Computed values

According to r2SCAN+rVV10, Fr2LiAlBi2 (Ibam) has a main component V$_{zz}$ of the EFG tensor at Al of 0.33 ×10²¹ V/m², an Al quadrupolar asymmetry parameter η$_Q$ of 0.25, an unsigned quadrupole coupling constant (QCC) of Al of 1.17 MHz, a highest Al NQR frequency of 0.347 MHz, a main component V$_{zz}$ of the EFG tensor at Bi of -31.0 ×10²¹ V/m² and a Bi quadrupolar asymmetry parameter η$_Q$ of 0.12.